DFT results

RbLiSnBr<sub>3</sub>Cl<sub>3</sub> (No. 1)
functional: r²SCAN50
remark: doubtful: it includes the strain energy of another functional's geometry
formation energy referenced to the P312 phases of RbLiSnCl<sub>6</sub> and RbLiSnBr<sub>6</sub>: 0.320 meV/atom